Calculations on Pb3P2As4Cl4 (P3m1) with rev-vdW-DF2 yield a cell volume V of 347.3 Å³ and a number of formula units Z of 1.
With r²SCAN+D3(BJ), we obtain for TeO₂ (tellurium dioxide) (P4₂/mbc) a cell volume of 388.5 Å³ and a number of atoms in the cell of 24.